1. RhSnSbO$_{6}$ [P4$_{2}$nm]: r2SCAN NN Sb–O separation 1.99 Å, NN Rh–O separation 2.03 Å, NN Sn–O separation 2.05 Å
2. BaAgCuF$_{6}$ [C2]: r2SCAN+U net magnetization 0.22 μB/atom